Compound  Space group  Theory  net magnetization [μB/atom]
Co2NiLi6O6F3  P-1  r²SCAN+U  0.0
FeReW  P3m1  r²SCAN  1.0
Np2Cs2F13  P-3  r²SCAN  0.0
GeIBr  Pmmn  r²SCAN+D4  0.0
MgCdGe2P4  I-4  r²SCAN+rVV10  0.0
Be2Ni3Gd  P6/mmm  r²SCAN  1.2
GaPtRhLi  F-43m  r²SCAN  0.0
ThSr6O8  Cmmm  r²SCAN  0.0
Lu2NaKTe4  R-3m  r²SCAN+rVV10  0.0
KPdCl3  Cmcm  r²SCAN  0.0
Rb2AgRhI6  P-3m1  r²SCAN+rVV10  0.0
RuCa2H4  I4/mmm  r²SCAN  0.0